Computed values

Formula  Space group  Functional  Result
NiGaS2  I2_12_12_1  r²SCAN  lattice vibrational entropy at 50 K 11.2 J/(mol K); lattice vibrational entropy at 100 K 35.6 J/(mol K); lattice vibrational entropy at 200 K 80.4 J/(mol K); lattice vibrational entropy at 298 K 114.0 J/(mol K); lattice vibrational entropy at 600 K 179.6 J/(mol K); lattice vibrational entropy at 1000 K 229.6 J/(mol K)
TmFe6Ge6  Immm  r²SCAN  E_hull 0.0 meV atom⁻¹; total DOS at the Fermi energy 0.36 per eV per atom; bare Sommerfeld coefficient 11.0 mJ/(mol K²); mass per unit volume 8.50 g cm⁻³; total magnetic moment without the 4f contribution 0.00 μB per formula unit
B19 VPt  Pmma  r²SCAN  heat capacity C_v at 50 K 12.0 J/(mol K); heat capacity C_v at 100 K 30.2 J/(mol K); heat capacity C_v at 200 K 43.2 J/(mol K); heat capacity C_v at 298 K 46.6 J/(mol K); heat capacity C_v at 600 K 49.0 J/(mol K); heat capacity C_v at 1000 K 49.6 J/(mol K)
La2RhPd3Ge4  P-4m2  r²SCAN  E_hull 21 meV atom⁻¹; cohesive energy 5.00 eV atom⁻¹; total DOS at the Fermi energy 0.55 per eV per atom; bare Sommerfeld coefficient 12.9 mJ/(mol K²); mass per unit volume 8.54 g cm⁻³